Mo3Se2S4 (P-6m2) | DFT (r2SCAN) (remark: signs depend on the cell's orientation) | second-harmonic generation coefficient d22 7.04 pm/V
Cs$_{2}$LiFeCl$_{6}$ (Fm$\bar{3}$m) | DFT-PBEsol (remark: not the ground state) | net spin moment 0.50 μ_B/atom
Ca2AuP (R-3m) | r2SCAN+rVV10 shifted to the HSE06 gap | RI at 589 nm (polarization ⊥ c) 3.69 | n (E ∥ c, λ = 589 nm) 3.74
CaGeO3 perovskite (Pnma), interstitial Ge | r2SCAN with HSE06 band edges (remark: further charges may be stable) | spectral width of the emission at room temperature (h⁺ capture, initial q = +2) 0.71 eV
AgMoTeO$_{6}$ (P$\bar{3}$1c) | hybrid DFT (HSE06) | max. abs. magnetic moment per Mo atom (within atomic spheres) 0.49 μ_B
Ruddlesden-Popper Ba$_{4}$Zr$_{3}$S$_{10}$ (I4/mmm) | HSE06 + spin-orbit coupling | undoped a-axis Seebeck coefficient at 600 K -785 μV/K | undoped a-axis Seebeck coefficient at 900 K -518 μV/K | undoped thermopower at 600 K with ∇T along c 1160 μV/K | undoped thermopower at 900 K with ∇T along c 803 μV/K
WPd$_{2}$ (Immm), +2% biaxial strain in the (001) plane | DFT-PBEsol | cell volume per atom 15.0 Å3/atom
Pb$_{2}$Zn$_{3}$S$_{2}$Se$_{3}$ (R3m) | PET-OMat-S (machine-learned potential) (remark: without LO-TO splitting) | highest Γ-point phonon frequency 291 cm-1